Calculated properties

HSE06 predicts that C on O's site in amorphous SnO2 (remark: this method missed its lab check; a learned potential made the glass; only 2 of 6 sites gave a value) has a standard deviation over sites of the vertical level above valence band (charge -1 to 0) of 0.12 eV.